First-principles data

crystal & symmetry & method & result \\
\hline
monoclinic Sc$_{2}$TeSeCl$_{2}$ & C2/c & PET-MAD-S 1.6+D3(BJ) (machine-learned potential) & conventional cell volume (Z = 4) 639.7 Å³; volume per atom 26.65 Å³ \\
tetragonal TaNbSi$_{2}$Sb$_{2}$ & P4mm & r2SCAN meta-GGA & conventional cell volume (6 atoms) 109.4 Å³ \\
triclinic NaLiCdSiS$_{2}$Se$_{2}$ & P1 & r2SCAN meta-GGA & conventional cell volume 191.7 Å³; number of formula units Z 1 \\
Ca2LaSnN & P4/mmm & r2SCAN meta-GGA & conventional cell volume 122.6 Å³; number of formula units Z 1 \\
ZnCdGePbAs4 & C2 & r2SCAN meta-GGA & conventional cell volume 415.9 Å³; number of formula units Z 2; volume per atom 25.99 Å³ \\
orthorhombic Ta$_{3}$AlC & Cmcm & revTPSS & conventional cell volume (Z = 4) 292.4 Å³; volume per atom 14.62 Å³ \\
γ''-NbNi3 & I4/mmm & r2SCAN meta-GGA & conventional cell volume 96.42 Å³; number of formula units Z 2; volume per atom 12.05 Å³ \\
rhombohedral CaPbO$_{3}$ & R3c & r²SCAN+rVV10 & conventional cell volume (hexagonal axes, 30 atoms) 420.3 Å³; volume per atom 14.01 Å³ \\
trigonal Ra$_{3}$CdGe$_{2}$O$_{8}$ & P$\bar{3}$m1 & r2SCAN meta-GGA & conventional cell volume 233.8 Å³; number of atoms in the cell 14 \\
gamma-Si$_{3}$N$_{4}$ & Fd$\bar{3}$m & non-SCC DFTB (tight binding) & conventional cell volume 519.4 Å³; number of atoms in the cell 56 \\
NaCl & - & DFT (PBEsol) & conventional cell volume (Z = 4) 175.1 Å³; volume per atom 21.88 Å³ \\
cubic CaPo & Fm$\bar{3}$m & r²SCAN+rVV10 & conventional cell volume (Z = 4) 274.9 Å³ \\
cubic Au$_{2}$S & Pn$\bar{3}$m & PW91 & conventional cell volume 153.9 Å³; number of atoms in the cell 6 \\
monoclinic Mg$_{3}$Lu$_{4}$Co$_{2}$ & P2/m & r2SCAN meta-GGA & conventional cell volume 200.3 Å³; number of formula units Z 1 \\
trigonal Na$_{2}$CdS$_{2}$ & P3m1 & SOGGA & conventional cell volume (Z = 1) 107.8 Å³ \\
TaAl2Si & I4/mmm & r2SCAN meta-GGA & conventional cell volume (Z = 2) 120.5 Å³ \\
monoclinic ZrSi$_{2}$ & P2$_{1}$/m & r2SCAN meta-GGA & conventional cell volume 100.5 Å³; number of formula units Z 2 \\
tetragonal GeO$_{2}$ & I4$_{1}$/amd & r2SCAN meta-GGA & conventional cell volume (12 atoms) 124.6 Å³ \\
tetragonal K$_{2}$Li$_{2}$SeTe & P4mm & PET-OMat-S (machine-learned potential) & conventional cell volume 166.1 Å³; number of formula units Z 1 \\
orthorhombic PbYMn$_{2}$Te$_{8}$ & Pmma & r²SCAN+rVV10 & conventional cell volume 761.0 Å³; number of formula units Z 2 \\
cubic Na$_{2}$PtH$_{6}$ & Fm$\bar{3}$m & rVV10 & conventional cell volume (36 atoms) 383.4 Å³ \\
tetragonal HfSiO$_{4}$ & I4$_{1}$/amd & OFR2 & conventional cell volume (24 atoms) 256.4 Å³; volume per atom 10.68 Å³ \\
triclinic K$_{8}$Ni$_{2}$Mo$_{3}$O$_{16}$ & P1 & r²SCAN+U & conventional cell volume (Z = 1) 556.2 Å³; volume per atom 19.18 Å³ \\
orthorhombic In$_{3}$Ga$_{2}$AsSb$_{4}$ & Imm2 & MACE-MPA-0+D3(BJ) (machine-learned potential) & conventional cell volume 621.2 Å³; number of formula units Z 2 \\
trigonal Mg$_{2}$Al$_{2}$S$_{3}$Te$_{2}$ & P$\bar{3}$m1 & DFT-LDA & conventional cell volume 209.7 Å³; number of atoms in the cell 9 \\
orthorhombic Sc$_{3}$SiTeSe & Imm2 & HSE06 hybrid DFT & conventional cell volume 263.9 Å³; number of formula units Z 2; volume per atom 22.00 Å³ \\
rhombohedral AuNbCGe & R3m & DFT (PBE) & conventional cell volume (hexagonal axes, Z = 3) 215.2 Å³ \\
La2PtNi3 & R-3m & HSE06 hybrid DFT & conventional cell volume (hexagonal axes, Z = 3) 311.9 Å³ \\
AlAuIn$_4$As$_5$P & Cm & PET-OMat-S (machine-learned potential) & conventional cell volume (24 atoms) 653.8 Å³ \\
orthorhombic Rb$_{6}$MgGe$_{8}$ & Fmm2 & HSE06 hybrid DFT & conventional cell volume (Z = 12) 6280 Å³; volume per atom 34.89 Å³ \\
cubic Ba$_{4}$Al$_{6}$O$_{12}$Se & I$\bar{4}$3m & MACE-MPA-0 (machine-learned potential) & conventional cell volume (Z = 2) 897.4 Å³ \\
rhombohedral InTaSe$_{2}$ & R$\bar{3}$m & DFT (PBE) & conventional cell volume (hexagonal axes, 12 atoms) 299.0 Å³; volume per atom 24.92 Å³ \\